Calculated properties

HSE06 run on Cu3Ge (copper germanide) (I4/mmm) (remark: doubtful: it includes the strain energy of another functional's geometry) finished: energy relative to the Pm-3m structure = 2.63 meV/atom